Computed values

[r²SCAN+rVV10] HfO8Pb6 (Fm-3m): cell volume (60 atoms) = 1068 Å³
[GGA-PBE] CaTa2O6 (P42/mnm): unit cell volume = 228.9 Å³, number of atoms in the cell = 18
[r²SCAN+rVV10] Br8K2Pb3 (C2/m): volume of the conventional unit cell = 1005 Å³, number of formula units Z = 2, volume per atom = 38.64 Å³
[BEEF-vdW] Se7Si2Y2 (C2/m): conventional cell volume = 640.8 Å³, number of formula units Z = 2, volume per atom = 29.13 Å³
[r²SCAN+rVV10] As2PtTe3Y6 (C2/m): conventional cell volume (Z = 2) = 643.7 Å³
[optPBE-vdW] ZrTiNb4Mo6 (C2/m): volume of the conventional unit cell = 408.9 Å³, number of formula units Z = 2, volume per atom = 17.04 Å³
[r²SCAN] La3AlC (Pm-3m): cell volume = 141.9 Å³, number of formula units Z = 1
[GGA-PBEsol] Fe5Co2Ni5 (C2/m): unit cell volume = 258.2 Å³, number of atoms in the cell = 24, volume per atom = 10.76 Å³
[rev-vdW-DF2] BiCl8Ta (Pnma): unit cell volume = 1190 Å³, number of formula units Z = 4
[r²SCAN] NaO8Rb3W2 (P-3m1): volume of the unit cell = 258.7 Å³, number of atoms in the cell = 14
[r²SCANh] 1T-stannic sulfide: unit cell volume = 73.08 Å³, number of atoms in the cell = 3
[PET-OMAD-S (machine-learned potential)] AlGaInP3 (Cc): unit cell volume (24 atoms) = 524.2 Å³, volume per atom = 21.84 Å³